{"formula": "Ag7 F12 Mn1", "sg": "No. 2", "xc": "r²SCAN+U", "hull distance [meV/atom]": 25, "N(EF) [per eV per atom]": 0.13, "band value of the electronic specific heat coefficient [mJ/(mol K²)]": 6.0, "crystal density [g/cm3]": 6.28}
{"formula": "Ce4 S22 Tm11", "sg": "No. 12", "xc": "r²SCAN", "hull distance [meV/atom]": 0.0, "N(EF) [per eV per atom]": 0.08, "band value of the electronic specific heat coefficient [mJ/(mol K²)]": 7.0, "crystal density [g/cm3]": 6.04, "net magnetic moment excluding Tm 4f moments [μB per formula unit]": 0.00}